## Bi2 Mg10 Te7(30-2) surface [#5]
r²SCAN+rVV10 results
surface ionization energy: 5.1 eV